Calculated properties

At the GFN1-xTB (tight binding) level, Al3PAs2 (space group Imm2) shows a cell volume V of 258.1 Å³ and a number of formula units Z of 2.